Calculated properties

formula; space group; functional; remark; energy relative to the R-3m structure [meV/atom]
TaCo3; P63/mmc; DFT (LDA); doubtful: it includes the strain energy of another functional's geometry; 6.68